compound	space group	case	functional	remark	result
KRhS2	R-3m	-	r²SCAN	-	a 3.681 Å; unit cell dimension c 20.40 Å; mass density 4.289 g/cc; average nearest-neighbor distance 2.586 Å
Sr2GeO4	Pna21	nitrogen at the oxygen position, site 4a at 0.25 0.51 0.36, in the growth that favours it most	r²SCAN with HSE06 band edges	-	formation energy in the +3 charge state with the Fermi level at the valence band maximum -1.68 eV; formation energy in the +2 charge state with the Fermi level at the valence band maximum -0.92 eV; formation energy in the 0 charge state with the Fermi level at the valence band maximum 2.42 eV; formation energy in the -1 charge state with the Fermi level at the valence band maximum 5.03 eV
Ge0.84375Si0.15625/Ge0.71875Si0.28125 heterojunction grown on Si0.625Ge0.375(001)	-	-	HSE06+SOC	-	conduction band offset of Ge0.71875Si0.28125 with respect to Ge0.84375Si0.15625 -0.0545 eV; valence band offset of Ge0.84375Si0.15625 with respect to Ge0.71875Si0.28125 0.131 eV; calculated Eg(Si0.15625Ge0.84375) 0.735 eV; calculated Eg(Si0.28125Ge0.71875) 0.811 eV
Na2S2O6	P-31m	-	r²SCAN	-	calculated Eg^dir 5.53 eV
L21 Co2HfSi	-	-	r²SCAN	-	Im ε_inter at ħω = 0.5 eV 8.3; Im ε_inter at ħω = 0.75 eV 6.3; Im ε_inter at ħω = 1 eV 7.6; Im ε_inter at ħω = 1.25 eV 9.3; Im ε_inter at ħω = 1.5 eV 8.6; Im ε_inter at ħω = 2 eV 9.0
MgGa2SiN4(010) slab	Pmn21	-	r²SCAN	-	specific surface energy 1.88 J m⁻²
Ag2HgSiS4	I-42m	mercury vacancy, in the growth that favours it most	r²SCAN with HSE06 band edges	-	formation energy in the +2 charge state with the Fermi level at the valence band maximum 1.48 eV; formation energy in the +1 charge state with the Fermi level at the valence band maximum 1.93 eV; formation energy in the 0 charge state with the Fermi level at the valence band maximum 1.77 eV; formation energy in the -1 charge state with the Fermi level at the valence band maximum 2.27 eV; formation energy in the -2 charge state with the Fermi level at the valence band maximum 2.52 eV
SrY2S3	Immm	-	r²SCAN	-	average Bader volume of Sr 17.4 Å^3; average Bader volume of Y 15.9 Å^3; average Bader volume of S 29.2 Å^3
VNi12Ga3	P4/mmm	-	r²SCAN	-	ΔEf -0.28 eV atom⁻¹
PdTeSe	Pmn21	-	PBEsol+DMFT	-	largest screened d-shell local moment in the paramagnetic phase 0.046 Bohr magnetons; max. d-shell μ_inst 0.831 Bohr magnetons; effective mass enhancement 1.054
MoO2(101) [P42/mnm]/GeTe(11-20) [R3m] junction	-	-	r²SCAN+rVV10	this method failed a lab check: work of separation	separation work 1.04 J m⁻²
YZn3N3	P63/mmc	carbon at the nitrogen position, site 4f at 1/3 2/3 0.08, in equilibrium with the phases into which the crystal would decompose	r²SCAN with HSE06 band edges	-	formation energy in the 0 charge state with the Fermi level at the valence band maximum 3.90 eV; formation energy in the -1 charge state with the Fermi level at the valence band maximum 3.92 eV
Mg2Mn(PO4)2	P21/c	-	r²SCAN+U	-	electric field gradient Vzz at Mg 1.33 ×10²¹ V/m²; EFG asymmetry parameter η at the Mg site 0.10; magnitude of the Mg quadrupole coupling constant 6.40 MHz; highest Mg NQR frequency 1.92 MHz; electric field gradient Vzz at Mn 3.77 ×10²¹ V/m²; EFG asymmetry parameter η at the Mn site 0.49
Sr4Fe3ReO12	Im-3m	-	HSE06	-	calculated energy band gap 1.46 eV
MgNpRuO6	P-1	-	r²SCAN	-	ΔEf -2.40 eV atom⁻¹
InBi/AlGaN2(10-10)	-	-	r²SCAN with HSE06 band edges	this method failed its lab check	n-type Schottky barrier height 1.74 eV; p-type Schottky barrier height 2.44 eV
zircon (ZrSiO4)	-	oxygen vacancy	r²SCAN	-	trap level Et − Ev (+2/0) 2.46 eV; trap level Et − Ev (0/-1) 5.04 eV; trap level Et − Ev (-1/-2) 5.09 eV
Sm2OSeF2	P63/m	at 300 K	r²SCAN	-	lattice heat conductivity 3.6 W/mK; κ_lat without phonon-isotope scattering 3.6 W/mK; lattice thermal conductivity of a polycrystal with 100 nm grains 2.6 W/mK; lattice contribution to the thermal diffusivity 1.7 mm²/s; constant-volume volumetric heat capacity ρc_v 2.15 MJ/(m³ K); heat-capacity-weighted anharmonic linewidth (% of frequency) 1.7
W2Fe3Si	P63/mmc	-	r²SCAN	-	magnetic moment 1.22 Bohr magnetons per atom
monoclinic perovskite BiScO3	-	lead at the bismuth position, in the growth that favours it most	r²SCAN with HSE06 band edges	-	defect formation energy E^f for a mid-gap Fermi level 0.23 eV
Sr2IrCuGa4	Amm2	-	r²SCAN	-	calculated band-gap energy (incl. SOC) 0.00 eV
CsH2Te	Cmcm	-	r²SCAN+rVV10	-	CIE L* 49; a* (CIELAB colour) -9; b* coordinate in CIELAB colour space -11; chroma (C*ab) 14
thortveitite-type Cr2P2O7	-	-	r²SCAN+U	-	elastic modulus c11 112 GPa; elastic modulus c12 54.3 GPa; elastic modulus c13 74.0 GPa; elastic modulus c22 248 GPa; elastic modulus c23 126 GPa; elastic modulus c33 181 GPa
SrCa2Au2	Cmc21	-	r²SCAN	-	electric field gradient Vzz at Sr 4.70 ×10²¹ V/m²; EFG asymmetry parameter η at the Sr site 0.62; magnitude of the Sr quadrupole coupling constant 34.7 MHz; highest Sr NQR frequency 5.59 MHz